Computed values

With PBEsol, we obtain for ordered Cs0.5Rb1.5Se [P-4m2] a volume of the unit cell of 260.2 Å³ and a number of atoms in the cell of 6.
Calculations on As2Se3 [R-3m] with PBE+D3(BJ) yield a unit cell volume (hexagonal axes, Z = 3) of 335.1 Å³.
With r2SCAN+rVV10, we obtain for BaRhCu [Imma] a cell volume of 232.4 Å³ and a number of formula units Z of 4.
With r2SCAN, we obtain for CsSc9Ir8Pt4Al5Te2 [P3m1] a unit cell volume (Z = 1) of 549.8 Å³ and a volume per atom of 18.96 Å³.
With HSE06+D3, we obtain for β-O5V2 [P21/m] a unit cell volume (Z = 2) of 163.5 Å³.
With r2SCAN, we obtain for Hg15Ni13O28 [P-3] a cell volume of 729.7 Å³ and a number of atoms in the cell of 56.
Calculations on ZnIn3PSe4 [P1] with PET-MAD-S 1.6 (machine-learned potential) yield a volume of the unit cell (9 atoms) of 244.3 Å³.
Calculations on GePd [P63/mmc] with r2SCAN yield a cell volume V (4 atoms) of 67.35 Å³.
Calculations on ordered CdS0.5Se0.5 [P-4m2] with PBE yield a conventional cell volume of 111.6 Å³ and a number of atoms in the cell of 4.
Calculations on Ge2TeSe [P4/mmm] with r2SCAN+rVV10 yield a unit cell volume (4 atoms) of 96.56 Å³.
With PBEsol, we obtain for Al2O3 [R3m] a volume of the unit cell (hexagonal axes, Z = 3) of 136.5 Å³.
Calculations on CdMgTe2 [P-4m2] with MACE-MPA-0 (machine-learned potential) yield a volume of the unit cell of 143.0 Å³ and a number of formula units Z of 1.
With PET-OMat-S (machine-learned potential), we obtain for CCr [P63/mmc] a volume of the unit cell (Z = 2) of 33.52 Å³.
Calculations on Ge10La8O13Si8 [P-3m1] with r2SCAN yield a volume of the conventional unit cell of 725.4 Å³, a number of atoms in the cell of 39 and a volume per atom of 18.60 Å³.
With PBEsol, we obtain for HLi [Fm-3m] a unit cell volume of 63.04 Å³ and a number of formula units Z of 4.
With r2SCAN, we obtain for Mg3S2Se [Cc] a unit cell volume (Z = 4) of 569.3 Å³ and a volume per atom of 23.72 Å³.